crystal  space group  system  functional  remark  result
Al8Se5S3  P3m1  Sn substituting for Al (site 5 of 8), 1 in 24  r²SCAN0  doubtful  net spin moment of the cell 1 μB
monoclinic ordered Sn0.5Si0.5O2  Pc  substitutional N on the O site (N(O)) (site 3 of 4), 6.25% N doping  mBJ  -  net spin moment of the cell 1 μB; largest spin moment on one atom 0.608 μB